Calculated properties

[DFT-r2SCAN] AgIn4Ga5 (space group C2): field gradient Vzz (Ag) = -1.69 ×10²¹ V/m², field gradient's asymmetry (Ag) = 0.97
[DFT-r2SCAN] La6Mg23Ir (space group Fm-3m): field gradient Vzz (La) = 4.11 ×10²¹ V/m², field gradient's asymmetry (La) = 0.00, quadrupole coupling size (La) = 20.5 MHz, highest NQR line (La) = 4.38 MHz, field gradient Vzz (Ir) = 0.00 ×10²¹ V/m²
[DFT-r2SCAN] V4AlC2P (space group P-6m2): field gradient Vzz (P) = -4.04 ×10²¹ V/m², field gradient's asymmetry (P) = 0.00
[DFT-r2SCAN] Na3Tl(NO3)4 (space group R32): field gradient Vzz (Na) = -0.22 ×10²¹ V/m², field gradient's asymmetry (Na) = 0.62, quadrupole coupling size (Na) = 0.546 MHz, highest NQR line (Na) = 0.290 MHz, field gradient Vzz (Tl) = -5.64 ×10²¹ V/m², field gradient's asymmetry (Tl) = 0.00
[DFT-r2SCAN] Mg6AgAu3 (space group P21/m): field gradient Vzz (Ag) = 1.55 ×10²¹ V/m², field gradient's asymmetry (Ag) = 0.66
[DFT-r2SCAN] Sc2W4Si5 (space group Ibam): field gradient Vzz (Sc) = -1.25 ×10²¹ V/m², field gradient's asymmetry (Sc) = 0.77, quadrupole coupling size (Sc) = 6.67 MHz, highest NQR line (Sc) = 1.34 MHz
[DFT-r2SCAN] ScMg3Ag4 (space group P4/mmm): field gradient Vzz (Sc) = -0.62 ×10²¹ V/m², field gradient's asymmetry (Sc) = 0.00, quadrupole coupling size (Sc) = 3.31 MHz, highest NQR line (Sc) = 0.710 MHz, field gradient Vzz (Ag) = -0.41 ×10²¹ V/m², field gradient's asymmetry (Ag) = 0.41
[DFT-r2SCAN] RbKAgF6 (space group Cm): field gradient Vzz (Rb) = -0.66 ×10²¹ V/m², field gradient's asymmetry (Rb) = 0.60, quadrupole coupling size (Rb) = 2.12 MHz, highest NQR line (Rb) = 1.12 MHz, field gradient Vzz (K) = 0.33 ×10²¹ V/m², field gradient's asymmetry (K) = 0.37
[r²SCAN+rVV10] (NH4)2MoS4 (space group Pnma): field gradient Vzz (Mo) = -0.72 ×10²¹ V/m², field gradient's asymmetry (Mo) = 0.05, quadrupole coupling size (Mo) = 0.384 MHz, highest NQR line (Mo) = 0.115 MHz
[r²SCAN+rVV10] Li2TlAlTe4 (space group I-4): field gradient Vzz (Te) = -35.6 ×10²¹ V/m², field gradient's asymmetry (Te) = 0.89
[DFT-r2SCAN] Ag3ZnCl6 (space group Cmc21): field gradient Vzz (Zn) = -3.23 ×10²¹ V/m², field gradient's asymmetry (Zn) = 0.59, quadrupole coupling size (Zn) = 9.52 MHz, highest NQR line (Zn) = 2.70 MHz
[r²SCAN+rVV10] CsGdMgS3 (space group Cmcm): field gradient Vzz (Cs) = 6.17 ×10²¹ V/m², field gradient's asymmetry (Cs) = 0.06, quadrupole coupling size (Cs) = 0.511 MHz, highest NQR line (Cs) = 0.110 MHz, field gradient Vzz (Gd) = 9.60 ×10²¹ V/m², field gradient's asymmetry (Gd) = 0.58
[r²SCAN+U] CsSr2Cr2F11 (space group I4/mmm): field gradient Vzz (Cs) = -9.55 ×10²¹ V/m², field gradient's asymmetry (Cs) = 0.00, quadrupole coupling size (Cs) = 0.792 MHz, highest NQR line (Cs) = 0.170 MHz, field gradient Vzz (Sr) = -0.30 ×10²¹ V/m², field gradient's asymmetry (Sr) = 0.00
[r²SCAN+rVV10] LaCuPCl (space group R-3m): field gradient Vzz (La) = 2.52 ×10²¹ V/m², field gradient's asymmetry (La) = 0.00, quadrupole coupling size (La) = 12.5 MHz, highest NQR line (La) = 2.69 MHz, field gradient Vzz (Cu) = 1.21 ×10²¹ V/m², field gradient's asymmetry (Cu) = 0.00
[r²SCAN+rVV10] PdRe2O8 (space group P-3): field gradient Vzz (Re) = -3.26 ×10²¹ V/m², field gradient's asymmetry (Re) = 0.00, quadrupole coupling size (Re) = 153 MHz, highest NQR line (Re) = 45.9 MHz
[DFT-r2SCAN] LaNpO4(OH)2 (space group P-1): field gradient Vzz (La) = -12.7 ×10²¹ V/m², field gradient's asymmetry (La) = 0.86, quadrupole coupling size (La) = 63.1 MHz, highest NQR line (La) = 12.4 MHz, field gradient Vzz (Np) = -65.3 ×10²¹ V/m², field gradient's asymmetry (Np) = 0.37
[DFT-r2SCAN] sodium zinc antimonide (space group P4/nmm): field gradient Vzz (Na) = 0.03 ×10²¹ V/m², field gradient Vzz (Zn) = -1.47 ×10²¹ V/m², field gradient's asymmetry (Zn) = 0.00, quadrupole coupling size (Zn) = 4.33 MHz, highest NQR line (Zn) = 1.30 MHz, field gradient Vzz (Sb) = -0.69 ×10²¹ V/m²
[DFT-r2SCAN] ordered Sr0.5Ca0.5Au2 (space group Immm): field gradient Vzz (Sr) = 1.48 ×10²¹ V/m², field gradient's asymmetry (Sr) = 0.48, quadrupole coupling size (Sr) = 10.9 MHz, highest NQR line (Sr) = 1.78 MHz, field gradient Vzz (Ca) = -1.55 ×10²¹ V/m², field gradient's asymmetry (Ca) = 0.45
[DFT-r2SCAN] BiRh(SeO3)3 (space group P212121): field gradient Vzz (Bi) = -27.0 ×10²¹ V/m², field gradient's asymmetry (Bi) = 0.57, quadrupole coupling size (Bi) = 275 MHz, highest NQR line (Bi) = 44.6 MHz, field gradient Vzz (Rh) = -4.00 ×10²¹ V/m², field gradient's asymmetry (Rh) = 0.67
[r²SCAN+rVV10] RbTlIn2I6 (space group R3): field gradient Vzz (Rb) = 2.17 ×10²¹ V/m², field gradient's asymmetry (Rb) = 0.00, quadrupole coupling size (Rb) = 6.99 MHz, highest NQR line (Rb) = 3.50 MHz, field gradient Vzz (Tl) = 2.97 ×10²¹ V/m², field gradient's asymmetry (Tl) = 0.00
[r²SCAN+rVV10] Y4Sb2AsTe (space group P2/m): field gradient Vzz (As) = -1.18 ×10²¹ V/m², field gradient's asymmetry (As) = 0.48, quadrupole coupling size (As) = 8.88 MHz, highest NQR line (As) = 4.60 MHz, field gradient Vzz (Te) = -2.94 ×10²¹ V/m², field gradient's asymmetry (Te) = 0.04
[DFT-r2SCAN] NaC3O3N3H3Cl (space group P63/mmc): field gradient Vzz (Cl) = -3.41 ×10²¹ V/m², field gradient's asymmetry (Cl) = 0.00, quadrupole coupling size (Cl) = 6.73 MHz, highest NQR line (Cl) = 3.37 MHz
[DFT-r2SCAN] PdCuSi (space group P4/nmm): field gradient Vzz (Pd) = -2.71 ×10²¹ V/m², field gradient's asymmetry (Pd) = 0.00, quadrupole coupling size (Pd) = 43.3 MHz, highest NQR line (Pd) = 13.0 MHz, field gradient Vzz (Cu) = 1.23 ×10²¹ V/m², field gradient's asymmetry (Cu) = 0.00
[DFT-r2SCAN] Zr3Mn2Ag (space group P4/mmm): field gradient Vzz (Mn) = -1.27 ×10²¹ V/m², field gradient's asymmetry (Mn) = 0.00, quadrupole coupling size (Mn) = 10.1 MHz, highest NQR line (Mn) = 3.04 MHz, field gradient Vzz (Ag) = -6.73 ×10²¹ V/m², field gradient's asymmetry (Ag) = 0.00